Compound, Symmetry, Theory, Result
niobium disulphide (NbS2), "P-3m1, trigonal", r2SCAN+rVV10, cell volume (3 atoms) 58.10 Å³
NaCl-type calcium selenide, -, DFT-PBEsol, cell volume 202.9 Å³; number of formula units Z 4
ZnInGaHfN4, "Pm, monoclinic", PET-OMAD-S (machine-learned potential), cell volume 106.8 Å³; number of atoms in the cell 8; volume per atom 13.35 Å³
LaCo2Ga, "P63/mmc, hexagonal", DFT-PBEsol, cell volume 142.4 Å³; number of atoms in the cell 8; volume per atom 17.79 Å³
AgCd2AlS4, "C2, monoclinic", DFT-PBEsol, cell volume 362.8 Å³; number of formula units Z 2
AgCuHgZnBr6, "P2221, orthorhombic", r2SCAN+rVV10, cell volume (Z = 2) 569.2 Å³
Li4Ti5O12, "C2/c, monoclinic", r2SCAN+U, cell volume 874.4 Å³; number of formula units Z 4
Zr3Cu, P4/mmm, DFT-r2SCAN, cell volume (Z = 1) 80.99 Å³